{"compound": "Ca5MgCl12", "space_group": "C2/m", "method": "r2SCAN+SOC", "valence-band spin splitting Δ_v [meV]": 0.00, "spin-splitting coefficient α_VB [eV Å]": 0.00, "spin-splitting energy ΔE (CB) [meV]": 0.00, "spin-splitting coefficient α_CB [eV Å]": 0.00}
{"compound": "MoSSe", "space_group": "Cm", "system": "+2.25% biaxial strain in the (100) plane, other dimensions held", "method": "GFN1-xTB (tight binding)", "remark": "doubtful: it relaxed to a cell whose proportions differ from the given one's by over 8%", "lowest optical phonon frequency at Γ (imaginary shown as negative) [1/cm]": 90.31}
{"compound": "Zr3Rh on amorphous Al2O3", "method": "r2SCAN with HSE06 band edges", "remark": "a learned potential made the glass; doubtful", "p-type Schottky barrier height [eV]": 4.64}
{"compound": "CdI2-type magnesium iodide", "method": "r2SCAN, corrected for spin-orbit coupling", "E_f [eV/atom]": -1.21, "experimental value": "formation enthalpy -86 kcal/mol (298 K)"}
{"compound": "Cd5OS4", "space_group": "I-4m2", "method": "DFT (r2SCAN)", "electron effective mass [m_0]": 0.16}
{"compound": "NaBaRhH6", "space_group": "F-43m", "method": "DFT (r2SCAN)", "volume [Å³ per atom]": 13.1}
{"compound": "LaAgO2", "space_group": "P63/mmc", "system": "(10-11) surface, ending in half a plane of La over O, from the bulk band edges", "method": "DFT (r2SCAN)", "surface EA [eV]": 0.83}
{"compound": "RbBaUO4", "space_group": "I4mm", "method": "r2SCAN+U", "unsigned quadrupole coupling constant (QCC) of Ba [MHz]": 54.0, "highest zero-field quadrupole resonance frequency of the Ba nuclei [MHz]": 27.0}
{"compound": "Fm-3m YH2(110) on Pnna BiNbO4(010)", "method": "r2SCAN+rVV10 with HSE06 band edges", "remark": "this method failed a lab check: a barrier's change between two metals on one substrate", "p-type Schottky barrier height [eV]": 3.28}
{"compound": "Sr2Bi2O5", "space_group": "Pnma", "method": "hybrid DFT (HSE06)", "calculated band gap E_g [eV]": 3.20}
{"compound": "YZrB4", "space_group": "Immm", "method": "DFT (r2SCAN)", "modulus of elasticity in shear [GPa]": 200, "elastic modulus (E) [GPa]": 451, "transverse contraction ratio": 0.13, "D_calc [g/cm3]": 5.54, "bulk modulus [GPa]": 203, "A_U": 0.08}
{"compound": "Sc3TaFe8", "space_group": "R3m", "method": "DFT (r2SCAN)", "product of resistivity and electron mean free path along the least favourable axis [×10⁻¹⁶ Ω m²]": 27.5, "transport spin polarisation [%]": 23}